Task: estimate the r²SCAN result for CeAuSn [P63/mmc].
Answer: E above hull 35 meV per atom, cohesive energy 4.41 eV/atom, N(EF) 0.24 per eV per atom, band value of the electronic specific heat coefficient 1.74 mJ/(mol K²), crystal density 9.71 g/cm³ and E_form (SOC) -0.866 eV/atom

Task: estimate the r²SCAN result for the Au-Zn compound Au₄Zn₃ [#148].
Answer: E above hull 15 meV per atom, cohesive energy 2.78 eV/atom, N(EF) 0.24 per eV per atom, band value of the electronic specific heat coefficient 3.99 mJ/(mol K²), crystal density 14.62 g/cm³ and E_form (SOC) -0.201 eV/atom